Computed values

Zr2TaNi4Si4 (zirconium tantalum nickel silicide) [Imm2, no. 44] by r2SCAN meta-GGA -> E_form -0.8 eV atom⁻¹
CdHg3ZnS5 (cadmium mercury zinc sulfide) [R3m, no. 160] by AM05 -> E_form -0.3 eV atom⁻¹
B2 TmCd by optB86b-vdW -> E_form -0.3 eV atom⁻¹
RhCu2 intermetallic [Fd-3m, no. 227] by optPBE-vdW -> E_form 0.1 eV atom⁻¹